Simulation summary

ZrAg2In in Fm-3m, (110) face, thickness t = 9.5 Å by hybrid DFT (HSE06) -> work function 4.47 eV
AuIn6Bi2 in P2/m, (110) face, thickness t = 7.6 Å by hybrid DFT (HSE06) -> work function 3.94 eV
Au2AgZn4 in R-3m, (0001) surface, 13.8 Å film by HSE12s (remark: doubtful) -> work function 4.06 eV
cubic double perovskite Ba2CaOsO6, (111) face, terminated by half a layer of Ca, with Ba beneath by DFT (r2SCAN) -> work function 1.85 eV